When Cs2RbFe(CN)6 in P2_1/c is calculated with DFT-r2SCAN, the Pugh's ratio B/G is 3.01, the longitudinal speed of sound is 2.89 km s⁻¹, the S-wave velocity V_S is 1.39 km s⁻¹, the v_m is 1.56 km s⁻¹, the Debye characteristic temperature is 164 K and the minimum lattice thermal conductivity is 0.39 W/(m K).